Calculated properties

| compound | space group | theory | result |
|---|---|---|---|
| Mg₂PH | R-3m | r²SCAN shifted to the HSE06 gap | refractive index perpendicular to the c axis at 589 nm 2.40; real part of the refractive index for E ∥ c at 589 nm 2.14 |
| K8Bi2Se | Immm | r²SCAN shifted to the HSE06 gap + spin-orbit coupling | index of refraction for a-polarized light (589 nm) 2.66; refractive index nb at 589 nm 2.87; real part of the refractive index for E ∥ c at 589 nm 2.85 |
| La₂TeO₆ | P2₁/c | r²SCAN shifted to the HSE06 gap | real part of the refractive index for E ∥ c at 589 nm 1.90; refractive index at 589 nm normal to the bc plane 1.93; refractive index nb at 589 nm 1.94 |
| Rb4AgCl6 | P4/mnc | r²SCAN+rVV10 shifted to the HSE06 gap | refractive index perpendicular to the c axis at 589 nm 2.21; real part of the refractive index for E ∥ c at 589 nm 2.04 |